First-principles data

[r2SCAN] SrZnGa2Ge (strontium zinc gallium germanide) [Imm2, #44]: colour CIELAB (L*) = 80, colour CIELAB (a*) = -2, colour CIELAB (b*) = -3, colour CIELAB (C*) = 4
[r2SCAN] Pt3Bi2Sb (platinum bismuth antimonide) [Cmcm, #63]: colour CIELAB (L*) = 86, colour CIELAB (a*) = 1, colour CIELAB (b*) = 8, colour CIELAB (C*) = 8